We ran PBEsol on RbMgScCl6 (space group P312) and found that its volume of the conventional unit cell (Z = 1) is 263.2 Å³ and its volume per atom is 29.25 Å³. We ran r2SCAN+D3(BJ)-ATM on LaRhGe2 (space group Cmcm) and found that its conventional cell volume is 327.4 Å³ and its number of atoms in the cell is 16. When iron monoxide (space group P2/m) is calculated with r2SCAN+U, the unit-cell volume is 313.8 Å³, the number of atoms in the cell is 16 and the volume per atom is 19.61 Å³. We ran PBEsol+D3 on ordered Mg0.5Cd0.25Zn0.25O (space group Pm) and found that its unit cell volume (8 atoms) is 102.9 Å³. When carborundum (space group Cm) is calculated with GFN1-xTB (tight binding), the volume of the unit cell is 231.8 Å³ and the number of formula units Z is 10. We ran LDA on Bi2VO5 (space group Cmc2_1) (remark: doubtful) and found that its unit-cell volume is 471.7 Å³ and its number of atoms in the cell is 32. We ran SevenNet-l3i5 (machine-learned potential) on nickel monoxide (space group R-3m) and found that its conventional cell volume (hexagonal axes, Z = 3) is 56.50 Å³ and its volume per atom is 9.417 Å³. We ran PBE on InAu7O4 (space group C2/m) and found that its volume of the unit cell is 462.4 Å³, its number of atoms in the cell is 24 and its volume per atom is 19.27 Å³. When BaZr2F10 (space group C2/c) is calculated with r2SCAN, the conventional cell volume is 799.2 Å³, the number of atoms in the cell is 52 and the volume per atom is 15.37 Å³. We ran LDA on indium sesquitelluride (space group C2/m) and found that its unit cell volume is 294.1 Å³ and its number of atoms in the cell is 10. When La3B3N (space group R3m) is calculated with r2SCAN, the cell volume V (hexagonal axes, 84 atoms) is 1622 Å³. When SrZnH4 (space group P4/mmm) is calculated with MACE-MPA-0 (machine-learned potential), the cell volume V (Z = 1) is 69.67 Å³. We ran r2SCANh on BaMg3S4 (space group I-42m) and found that its unit cell volume is 384.3 Å³ and its number of atoms in the cell is 16. We ran PET-OMAD-S (machine-learned potential) on aluminum orthotantalate (space group Cmmm) and found that its unit cell volume is 123.9 Å³ and its number of atoms in the cell is 12. We ran PBEsol on Fe3AuZn2 (space group P-3m1) and found that its unit-cell volume (6 atoms) is 77.92 Å³. When purple plague (gold dialuminide) (space group Fm-3m) is calculated with PBEsol, the unit-cell volume is 216.3 Å³, the number of atoms in the cell is 12 and the volume per atom is 18.03 Å³.